In3Nb2Ta4C3 (C2/c) by r²SCAN -> energy above the convex hull 35 meV per atom, cohesive energy 6.72 eV atom⁻¹, DOS(EF) 0.41 per eV per atom, bare electronic specific heat coefficient γ 11.5 mJ/(mol K²), crystallographic density Dx 11.43 g/cm^3, ΔHf (incl. SOC) -0.492 eV atom⁻¹